Calculated properties

compound; symmetry; theory; result
La2CuAu3; Pmm2; r²SCAN; "plasma frequency 4.54 eV; rms Fermi velocity ⟨v_F²⟩^(1/2) 5.38 ×10⁵ m/s; bulk resistivity × electron mean free path 13.9 ×10⁻¹⁶ Ω m²; minimum plasma energy ħω_p 3.90 eV; Drude plasma energy (maximum over directions) 4.89 eV; ρλ along the most favorable axis 12.4 ×10⁻¹⁶ Ω m²"
Hf2NiCu3; #99; r²SCAN; "plasma frequency 3.55 eV; rms Fermi velocity ⟨v_F²⟩^(1/2) 4.78 ×10⁵ m/s; bulk resistivity × electron mean free path 20.0 ×10⁻¹⁶ Ω m²; minimum plasma energy ħω_p 2.03 eV; Drude plasma energy (maximum over directions) 4.10 eV; ρλ along the most favorable axis 14.9 ×10⁻¹⁶ Ω m²"
TiV8W3; #156; r²SCAN; "plasma frequency 3.17 eV; rms Fermi velocity ⟨v_F²⟩^(1/2) 3.21 ×10⁵ m/s; bulk resistivity × electron mean free path 16.3 ×10⁻¹⁶ Ω m²; minimum plasma energy ħω_p 2.22 eV; Drude plasma energy (maximum over directions) 3.56 eV; ρλ along the most favorable axis 13.2 ×10⁻¹⁶ Ω m²"
Ta9W; #11; r²SCAN; "plasma frequency 5.51 eV; rms Fermi velocity ⟨v_F²⟩^(1/2) 4.36 ×10⁵ m/s; bulk resistivity × electron mean free path 7.73 ×10⁻¹⁶ Ω m²; minimum plasma energy ħω_p 5.38 eV; Drude plasma energy (maximum over directions) 5.66 eV; ρλ along the most favorable axis 7.19 ×10⁻¹⁶ Ω m²"
PrPtGa; #62; r²SCAN; "plasma frequency 3.43 eV; rms Fermi velocity ⟨v_F²⟩^(1/2) 4.15 ×10⁵ m/s; bulk resistivity × electron mean free path 18.8 ×10⁻¹⁶ Ω m²; minimum plasma energy ħω_p 2.82 eV; Drude plasma energy (maximum over directions) 3.85 eV; ρλ along the most favorable axis 15.2 ×10⁻¹⁶ Ω m²"
TaRu3; #44; r²SCAN; "plasma frequency 5.77 eV; rms Fermi velocity ⟨v_F²⟩^(1/2) 5.58 ×10⁵ m/s; bulk resistivity × electron mean free path 8.71 ×10⁻¹⁶ Ω m²; minimum plasma energy ħω_p 4.07 eV; Drude plasma energy (maximum over directions) 7.14 eV; ρλ along the most favorable axis 5.84 ×10⁻¹⁶ Ω m²"
ScMn2B4; #71; r²SCAN; "plasma frequency 2.96 eV; rms Fermi velocity ⟨v_F²⟩^(1/2) 3.29 ×10⁵ m/s; bulk resistivity × electron mean free path 19.5 ×10⁻¹⁶ Ω m²; minimum plasma energy ħω_p 1.72 eV; Drude plasma energy (maximum over directions) 3.98 eV; ρλ along the most favorable axis 10.9 ×10⁻¹⁶ Ω m²"
Ti6In2Si; #189; r²SCAN; "plasma frequency 1.69 eV; rms Fermi velocity ⟨v_F²⟩^(1/2) 1.70 ×10⁵ m/s; bulk resistivity × electron mean free path 31.9 ×10⁻¹⁶ Ω m²; minimum plasma energy ħω_p 1.28 eV; Drude plasma energy (maximum over directions) 2.29 eV; ρλ along the most favorable axis 18.4 ×10⁻¹⁶ Ω m²"
Y2CoCuAl4; #38; r²SCAN; "plasma frequency 3.58 eV; rms Fermi velocity ⟨v_F²⟩^(1/2) 4.61 ×10⁵ m/s; bulk resistivity × electron mean free path 19.3 ×10⁻¹⁶ Ω m²; minimum plasma energy ħω_p 2.50 eV; Drude plasma energy (maximum over directions) 4.58 eV; ρλ along the most favorable axis 11.9 ×10⁻¹⁶ Ω m²"
Ag2PO4; #139; r²SCAN; "plasma frequency 1.98 eV; rms Fermi velocity ⟨v_F²⟩^(1/2) 2.57 ×10⁵ m/s; bulk resistivity × electron mean free path 34.6 ×10⁻¹⁶ Ω m²; minimum plasma energy ħω_p 1.80 eV; Drude plasma energy (maximum over directions) 2.31 eV; ρλ along the most favorable axis 24.8 ×10⁻¹⁶ Ω m²"
LaRuB4; #55; r²SCAN; "plasma frequency 2.18 eV; rms Fermi velocity ⟨v_F²⟩^(1/2) 4.16 ×10⁵ m/s; bulk resistivity × electron mean free path 44.3 ×10⁻¹⁶ Ω m²; minimum plasma energy ħω_p 2.09 eV; Drude plasma energy (maximum over directions) 2.23 eV; ρλ along the most favorable axis 40.6 ×10⁻¹⁶ Ω m²"
Pt3Al; #140; r²SCAN; "plasma frequency 4.38 eV; rms Fermi velocity ⟨v_F²⟩^(1/2) 4.76 ×10⁵ m/s; bulk resistivity × electron mean free path 12.8 ×10⁻¹⁶ Ω m²; minimum plasma energy ħω_p 3.98 eV; Drude plasma energy (maximum over directions) 4.56 eV; ρλ along the most favorable axis 11.8 ×10⁻¹⁶ Ω m²"
Np3As4; #220; r²SCAN; "plasma frequency 1.34 eV; rms Fermi velocity ⟨v_F²⟩^(1/2) 1.54 ×10⁵ m/s; bulk resistivity × electron mean free path 45.6 ×10⁻¹⁶ Ω m²"
Ti2RhPd2; #63; r²SCAN; "plasma frequency 3.86 eV; rms Fermi velocity ⟨v_F²⟩^(1/2) 3.75 ×10⁵ m/s; bulk resistivity × electron mean free path 13.1 ×10⁻¹⁶ Ω m²; minimum plasma energy ħω_p 2.30 eV; Drude plasma energy (maximum over directions) 4.45 eV; ρλ along the most favorable axis 10.0 ×10⁻¹⁶ Ω m²"
WMo2Cr; #123; r²SCAN; "plasma frequency 5.65 eV; rms Fermi velocity ⟨v_F²⟩^(1/2) 6.21 ×10⁵ m/s; bulk resistivity × electron mean free path 10.3 ×10⁻¹⁶ Ω m²; minimum plasma energy ħω_p 5.43 eV; Drude plasma energy (maximum over directions) 5.76 eV; ρλ along the most favorable axis 10.1 ×10⁻¹⁶ Ω m²"
CaAuIn3; #107; r²SCAN; "plasma frequency 5.41 eV; rms Fermi velocity ⟨v_F²⟩^(1/2) 9.89 ×10⁵ m/s; bulk resistivity × electron mean free path 17.3 ×10⁻¹⁶ Ω m²; minimum plasma energy ħω_p 3.58 eV; Drude plasma energy (maximum over directions) 6.13 eV; ρλ along the most favorable axis 13.8 ×10⁻¹⁶ Ω m²"